Simulation summary

Crystal, Space group, Case, Method, Result
(10-11)-oriented Os2Ba6ON6 surface, #148, "outermost layer N, subsurface Ba and OsN", r2SCAN, direction-averaged surface stress (tensile positive) 0.3 N/m
La5Ga3, P4/ncc, -, r2SCAN, resistivity–mean free path product along the worst axis 48.4 ×10⁻¹⁶ Ω m²; current spin polarization 5 %